Simulation summary

crystal	symmetry	theory	result
Ti-Sn compound Ti5Sn4	No. 193	r2SCAN meta-GGA	cell volume V (18 atoms) 342.7 Å³
Pd-Cu-Au-In compound PdCu3Au3In5	No. 156	r2SCAN meta-GGA	conventional cell volume (12 atoms) 236.1 Å³
Sb2Se2Te	R-3m	r²SCAN+rVV10	unit cell volume (hexagonal axes, 15 atoms) 432.9 Å³
Ta3B2	P4/mbm	rev-vdW-DF2	volume of the unit cell (10 atoms) 125.8 Å³; volume per atom 12.58 Å³
MnAlSb2O6	P-1	r²SCAN+rVV10	volume of the unit cell 286.8 Å³; number of formula units Z 2
Zn2CuAl3	P-3m1	DFT (PBEsol)	unit cell volume 87.94 Å³; number of formula units Z 1
Ca3Ga2	P4/mbm	r2SCAN meta-GGA	unit-cell volume 280.6 Å³; number of atoms in the cell 10
WSi2	Cmcm	PET-OMat-S (machine-learned potential)	unit cell volume (12 atoms) 166.9 Å³
LiCr5S8 (lithium chromium sulfide)	No. 216	r2SCAN meta-GGA	volume of the conventional unit cell 1010 Å³; number of formula units Z 4
Sc-Mg-Ni-Ru compound ScMgNiRu	No. 216	r2SCAN meta-GGA	cell volume V (16 atoms) 241.1 Å³
ScAg5Zn2	Amm2	r2SCAN meta-GGA	cell volume (Z = 2) 273.9 Å³
palladium(II) sulfide	No. 131	r2SCAN meta-GGA	conventional cell volume (Z = 2) 75.40 Å³; volume per atom 18.85 Å³